First-principles data

CeY$_{2}$PuO$_{8}$ (Pmmm) was studied in r2SCAN+U, where its Pu-site μ$_{spin}$ magnitude (incl. SOC) equals 2.15 Bohr magnetons.

CuAu-ordered GaAlAs2 (P-4m2) was studied in r2SCAN + spin-orbit coupling, where its undoped electrical conductivity over relaxation time along the a axis at 900 K equals 0.0016 ×10¹⁸ per Ω m s and its σ$_{c}$/τ (undoped, 900 K) equals 0.0014 ×10¹⁸ per Ω m s.

Y$_{4}$IrSe$_{2}$S (Imma) was studied in r2SCAN, where its unscreened intraband plasma energy equals 2.90 eV, its smallest principal Drude plasma energy ħω_p equals 2.73 eV, its lowest plasmon energy equals 15.98 eV, its solar energy absorption of an opaque layer equals 60 %, its luminous transmittance T$_{lum}$ for a 10 nm thin film equals 61 % and its energy width ΔE of the hyperbolic window equals 0.00 eV.

Within PBEsol, ZnIn2TiO6 (R3) (-4.5% uniaxial strain along [0001]) is found to have a volume per atom of 11.2 Å³/atom.

Within r2SCAN, NbPd$_{6}$Au$_{2}$ (P4$_{2}$/mnm) is found to have an ω$_{p}$ of 3.88 eV, an rms electron group velocity at E$_{F}$ of 4.51 ×10⁵ m/s, a ρ$_{0}$ × λ of 16.0 ×10⁻¹⁶ Ω m², an ω$_{p}$,min of 3.80 eV, an ω$_{p}$,max of 3.92 eV and a ρλ product along the best axis of 15.8 ×10⁻¹⁶ Ω m².

Within r2SCAN+rVV10, glassy silicon zirconium boron oxynitride (Zr/(Si+Zr+B) = 0.15, B/(Si+Zr+B) = 0.08, N/(N+O) = 0.55) (remark: a learned potential made the glass) is found to have a harmonic vibrational heat capacity per unit mass at 100 K of 0.189 J g⁻¹ K⁻¹, a harmonic vibrational heat capacity per unit mass at 150 K of 0.321 J g⁻¹ K⁻¹, a harmonic vibrational heat capacity per unit mass at 200 K of 0.438 J g⁻¹ K⁻¹, a harmonic vibrational heat capacity per unit mass at 250 K of 0.540 J g⁻¹ K⁻¹, a harmonic vibrational heat capacity per unit mass at 300 K of 0.625 J g⁻¹ K⁻¹ and a harmonic vibrational heat capacity per unit mass at 400 K of 0.752 J g⁻¹ K⁻¹.

ordered Mg$_{0.5}$Zn$_{0.5}$O (Pmc2$_{1}$) was studied in r2SCAN, where its largest longitudinal piezoelectric stress constant equals 1.45 C/m², its maximum longitudinal piezoelectric strain constant equals 15.5 pC/N, its maximum shear piezoelectric response d$_{shear}$ equals 19.5 pC/N, its absolute hydrostatic piezoelectric constant d$_{h}$ equals 1.6 pC/N, its max. longitudinal piezo voltage constant g equals 156 mV m/N and its max. thickness-mode k² equals 14.2 %.

Within r2SCAN, Ho$_{2}$O$_{2}$S (01$\bar{1}$1) (P$\bar{3}$m1) (outermost layer O, subsurface Ho, from the bulk band edges) (remark: 4f levels left out) is found to have a surface EA of 2.28 eV.

Within r2SCAN, Y4CoCu3 (Pmm2) is found to have a volume per atom of 21.2 Å³/atom.

Within PET-OMAD-S (machine-learned potential), Sr$_{3}$Zn$_{3}$Bi$_{2}$AsH$_{3}$ (R3) is found to have a G$_{Hill}$ of 25.83 GPa, a VRH Young's modulus of 64.82 GPa, a highest Γ-point phonon frequency of the simulation cell of 1240 1/cm, a mixing energy relative to SrZnBiH and SrZnAsH in the P3m1 structure of 7.437 meV per atom, a Hill-averaged Poisson ratio of 0.255 and a longitudinal wave velocity of the polycrystalline aggregate of 3.493 km s⁻¹.

a film of tetragonal Sn(101) on cubic Nb$_{3}$Au(110) was studied in r2SCAN+rVV10, where its interfacial work of separation equals 3.34 J/m2, its closest atomic contact across the interface equals 2.81 Å and its contact potential across the interface equals 0.327 eV.

Within r2SCAN, Al$_{11}$O$_{15}$N (P1) is found to have a highest polar longitudinal optical phonon frequency of 981 1/cm.

Within HSE06, a Cl dopant on a S site in δ-GeS$_{2}$ (I4$_{1}$/acd) (site 16d at 0 0.25 0.01) is found to have a (0/+) donor level above the valence band of 2.06 eV, a (0/+) donor level below the conduction band of 1.30 eV, a (−/0) acceptor level above the valence band of 2.17 eV and a (−/0) acceptor level below the conduction band of 1.18 eV.

Within r2SCAN, Sr$_{2}$Pd$_{7}$Al$_{12}$ (P$\bar{6}$) is found to have an interband imaginary permittivity ε″ at 0.5 eV of 78, an interband imaginary permittivity ε″ at 0.75 eV of 43, an interband imaginary permittivity ε″ at 1 eV of 34, an interband imaginary permittivity ε″ at 1.25 eV of 27, an interband imaginary permittivity ε″ at 1.5 eV of 25 and an interband imaginary permittivity ε″ at 2 eV of 18.

Within HSE06+BSE, SnTiCl$_{6}$ (Fm$\bar{3}$m) is found to have a binding energy of the lowest Q = 0 exciton of 0.615 eV.

Within r2SCAN, ZrPt5Si (P4/mmm) is found to have a C$_{11}$ of 328 GPa, a C$_{12}$ of 213 GPa, a C$_{13}$ of 167 GPa, a C$_{33}$ of 376 GPa, a C$_{44}$ of 82.3 GPa and a C$_{66}$ of 131 GPa.